According to r2SCAN+rVV10 shifted to the HSE06 gap, Ta3TeIBr6 (space group P3m1) has a n(0) of 2.63, an ion-clamped dielectric constant of 6.93, a n at 589 nm of 2.61, a long-wavelength Δn of 0.231, a double refraction for 589 nm light of 0.577 and a direct absorption edge (α = 1 μm⁻¹) of 1.46 eV.
At the r2SCAN+U+rVV10 shifted to the HSE06 gap level, the sodium vanadium bromide Na₂VBr₄ (space group Cmmm) shows a n(0) of 1.75, an ion-clamped dielectric constant of 3.05, a n at 589 nm of 1.78, a long-wavelength Δn of 0.031, a double refraction for 589 nm light of 0.035 and an Abbe number Vd of 36.
According to r2SCAN+rVV10 shifted to the HSE06 gap, the barium lanthanum bismuth sulfide BaLaBi₂S₆ (space group P2₁/c) has a n(0) of 2.97, an ion-clamped dielectric constant of 8.82, a n at 589 nm of 3.42, a long-wavelength Δn of 0.286, a double refraction for 589 nm light of 0.529 and a direct absorption edge (α = 1 μm⁻¹) of 1.94 eV.
At the r2SCAN+U shifted to the HSE06 gap level, K₃Cr(OH)₆ (space group R3̄c) shows a n(0) of 1.59, an ion-clamped dielectric constant of 2.54, a n at 589 nm of 1.61, a long-wavelength Δn of 0.049, a double refraction for 589 nm light of 0.052 and an Abbe number Vd of 47.
At the r2SCAN+rVV10 shifted to the HSE06 gap level, C14H24Cl12MnN8Nb6 (space group Fm-3m) shows a n(0) of 2.16, an ion-clamped dielectric constant of 4.65, a n at 589 nm of 1.87, a direct absorption edge (α = 1 μm⁻¹) of 1.95 eV, a computed offset of the absorption onset above the band gap of 0.34 eV and a direct absorption edge (α = 10 μm⁻¹) of 1.99 eV.
At the r2SCAN+rVV10 shifted to the HSE06 gap level, ordered Cs₀.₅Li₀.₅Cl (space group P4/nmm) shows a n(0) of 1.64, an ion-clamped dielectric constant of 2.70, a n at 589 nm of 1.66, a long-wavelength Δn of 0.006, a double refraction for 589 nm light of 0.006 and an Abbe number Vd of 51.
At the r2SCAN shifted to the HSE06 gap level, GdTbCu2O2Te2 (space group P4mm) shows a n(0) of 2.80, an ion-clamped dielectric constant of 7.83, a n at 589 nm of 3.08, a long-wavelength Δn of 0.033, a double refraction for 589 nm light of 0.075 and a direct absorption edge (α = 1 μm⁻¹) of 2.37 eV.
At the r2SCAN shifted to the HSE06 gap level, Tl3Sc(AsO4)2 (space group P-3m1) shows a n(0) of 2.04, an ion-clamped dielectric constant of 4.18, a n at 589 nm of 2.11, a long-wavelength Δn of 0.019, a double refraction for 589 nm light of 0.023 and an Abbe number Vd of 24.